Calculated properties

[r²SCAN] RbNaPrNbO5 (No. 129): cell volume V = 279.9 Å³, number of formula units Z = 2, volume per atom = 15.55 Å³
[LDA] Zr2ZnAl3 (No. 194): cell volume V (Z = 2) = 198.2 Å³, volume per atom = 16.52 Å³
[PBEsol+D3] Cs3H2F (No. 164): cell volume V (Z = 1) = 169.2 Å³
[HSE12] CsK2ScP2O8 (P-3m1): cell volume V (14 atoms) = 207.5 Å³, volume per atom = 14.82 Å³